First-principles data

| compound | space group | theory | N K-edge linear dichroism [Mb] | BSE core-exciton binding energy of the first N K-edge peak [eV] |
|---|---|---|---|---|
| (NH3OH)N5·2H2O | P2_1/c, #14 | BSE on r²SCAN | 16.42 | 4.7 |
| C3H5NS2 | P-1, #2 | BSE on r²SCAN | 7.63 | 3.2 |